Simulation summary

Crystal  Space group  Case  Method  Result
CoSnTeO6  P-31c  -  hybrid DFT (HSE06)  calculated VBM–CBM gap 3.09 eV
Zr5GaSn3(0001) surface  P6_3/mcm  top layer ZrGa (out of Zr2Ga), then Zr3Sn3  DFT (r2SCAN)  work function 3.59 eV
AgAlTeSe  I212121  -  r²SCAN+rVV10  Ag 4d orbital occupancy per atom 9.9; Ag 4d-band center vs. VBM (occupied states) -3.29 eV; Al 3p orbital occupancy per atom 1.7; Te 5s orbital occupancy per atom 1.7; Te 5s-band center vs. VBM (occupied states) -11.06 eV; Te 5p orbital occupancy per atom 4.6
Cs2Cd2Po2S  C2/m  -  r²SCAN shifted to the HSE06 gap+SOC  calculated E_onset − E_g 0.13 eV; direct absorption onset at α = 10 μm⁻¹ 2.17 eV; direct-transition absorption coefficient α(589 nm) 8.5 per μm; photovoltaic efficiency limit of a 0.5 μm film from direct optical transitions 29.9 %